* Au2Cs6IBr3 (space group C2/m, #12): r2SCAN+rVV10 ΔE_f -1.37 eV atom⁻¹
* Ag10Si4O13 (space group P-1), N on O's site, site 2i at 0.18 0.12 0.22, in equilibrium with the phases into which the crystal would decompose: r2SCAN with HSE06 band edges (remark: further charges may be stable) charge-state -1 formation energy (E_F at the VB maximum) 5.62 eV
* rock-salt magnesium selenide (space group Fm-3m, #225): r2SCAN conduction-band Fröhlich electron–phonon coupling constant 1.20, polaron binding energy for electrons 47 meV, m*_pol (electron) 0.38 m0, Fröhlich electron-phonon coupling parameter for holes 2.19, binding energy E_pol of a hole polaron 88 meV, hole polaron effective mass 1.5 m0
* AlGa4As5 (space group I-4, #82), (001) biaxial strain, ε = +1%: PBEsol CBM effective mass 0.04 m0
* Gd4KH3Br8 (space group P21/m, #11): r2SCAN modulus of rigidity (G) 12 GPa, Young modulus 31 GPa
* Be2CaAs2 (space group P-3m1, #164): r2SCAN average self-force constant of Ca 90 N/m, average self-force constant of Be 86 N/m, average self-force constant of As 150 N/m
* zinc-blende GaP (space group F-43m), N on P's site next to S on P's site: r2SCAN (remark: the host may rearrange around N_P–S_P(-1)) metastable acceptor level (0/-1) above E_v 1.54 eV
* amorphous Mg70Zn27Ag3 alloy: r2SCAN (remark: a learned potential made the glass) ρ 3.16 g/cm^3